According to HSE06 + SOC, holes in O5PbTi2 [Pmmn] has a thermopower S with 1e+18 carriers/cm³ at 900 K of 753 uV/K, a thermopower S with 1e+19 carriers/cm³ at 900 K of 555 uV/K, a thermopower S with 1e+20 carriers/cm³ at 900 K of 358 uV/K and a thermopower S with 1e+21 carriers/cm³ at 900 K of 169 uV/K.